First-principles data

crystal & symmetry & case & method & cleavage energy [J/m²] \\
\hline
ordered MoSe1.25S0.75 & Cm, No. 8 & two-dimensional (2D) nanosheet, 2 layers thick & PET-MAD-S 1.6+D3(BJ) (machine-learned potential) & 0.45 \\
ordered AlSe0.5S0.5 & R3m, No. 160 & two-dimensional (2D) nanosheet, number of layers: 1 & MACE-MPA-0+D3(BJ) (machine-learned potential) & 0.15 \\